| compound | space group | functional | result |
|---|---|---|---|
| rubidium iron platinum fluoride RbFePtF6 | F-43m | r²SCAN+U | conventional cell volume (36 atoms) 569.5 Å³; volume per atom 15.82 Å³ |
| CdSbS2Br | C2/m | HSE06+D3 | conventional cell volume (20 atoms) 470.4 Å³ |
| Nb2RuBa2KO9 | P63/mmc | r²SCAN | conventional cell volume 801.6 Å³; number of atoms in the cell 60 |
| cubic ZrO2 | Fm-3m | PW91 | conventional cell volume 132.4 Å³; number of atoms in the cell 12; volume per atom 11.04 Å³ |
| magnesium lead selenide MgPb4Se5 | Immm | GGA-PBEsol | conventional cell volume (Z = 2) 538.5 Å³ |
| In3AsSb2 | P-4m2 | GGA-PBEsol | conventional cell volume 389.3 Å³; number of atoms in the cell 12 |
| CdBa2SeO6 | Fm-3m | GGA-PBEsol | conventional cell volume (Z = 4) 541.4 Å³; volume per atom 13.53 Å³ |
| Au2Ni6La4SiGe7 | I-42m | r²SCAN | conventional cell volume 711.9 Å³; number of atoms in the cell 40 |
| beta-Ga2O3 | C2/m | r²SCAN | conventional cell volume 210.1 Å³; number of atoms in the cell 20 |
| LaPt2Sn2 | P21/m | r²SCAN | conventional cell volume 227.9 Å³; number of formula units Z 2 |
| InAgCs2Cl6 double perovskite | - | LDA | conventional cell volume (40 atoms) 1056 Å³ |
| zinc-blende CdTe | - | SevenNet-l3i5 (machine-learned potential) | conventional cell volume 290.9 Å³; number of formula units Z 4; volume per atom 36.36 Å³ |
| intermetallic TiAl | P4/nmm | r²SCAN+rVV10 | conventional cell volume (Z = 2) 64.81 Å³ |
| vanadium nitride V8N | P42/mnm | r²SCAN | conventional cell volume 222.8 Å³; number of atoms in the cell 18 |
| intermetallic HfZr3 | P63/mmc | MACE-MPA-0 (machine-learned potential) | conventional cell volume 185.5 Å³; number of formula units Z 2 |
| intermetallic AgCuSn | I4/mmm | GGA-PBEsol | conventional cell volume 214.0 Å³; number of formula units Z 4; volume per atom 17.84 Å³ |
| thallium copper fluoride Tl2CuF8 | C2/m | r²SCAN+U | conventional cell volume (22 atoms) 289.1 Å³ |
| ZrWO5 | I4mm | GGA-PBEsol | conventional cell volume (Z = 2) 272.8 Å³ |
| scandium manganese silicide ScMn2Si2 | I4/mmm | r²SCAN | conventional cell volume 146.7 Å³; number of atoms in the cell 10 |
| BeLiNaGeSe4 | I-4 | revTPSS | conventional cell volume 371.0 Å³; number of atoms in the cell 16 |
| Ti2CN | R-3m | r²SCAN | conventional cell volume (hexagonal axes, Z = 3) 118.0 Å³; volume per atom 9.835 Å³ |
| LuNa7SeS | P3m1 | r²SCAN | conventional cell volume 332.5 Å³; number of atoms in the cell 10 |
| CuBF4 | I-4 | r²SCAN | conventional cell volume (Z = 2) 148.7 Å³ |
| SnHf2S2Se4 | C2 | BEEF-vdW | conventional cell volume 495.0 Å³; number of atoms in the cell 18; volume per atom 27.50 Å³ |